Compound, Space group, Case, Method, Remark, Surface energy γ [J m-2]
Al₂Ge₂O₇(110) slab, C2/c, "terminated by a half-occupied layer of Ge₂O₂, with O beneath", r2SCAN, -, 1.3
AgHg2BS4, Pmn21, (110) surface, r2SCAN+rVV10, perhaps lowered by a distortion, 0.3
CaMn₂Bi₂(202̄1) slab, P3̄m1, -, r2SCAN, -, 0.5
Th₂In(332) slab, I4/mcm, -, r2SCAN, -, 1.1
Ti₂V₃C₅(101) slab, C2/m, -, r2SCAN, -, 1.5
NaNdSe₂(112̄0) slab, R3̄m, slab thickness = 6.3 Å, SevenNet-l3i5 (machine-learned potential), -, 0.7
CaLa₂SnO₆(112̄0) slab, R3, -, r2SCAN, -, 1.1
Y3Pt, Pnma, "(100) surface, 7.0 Å film", r2SCAN, -, 1.1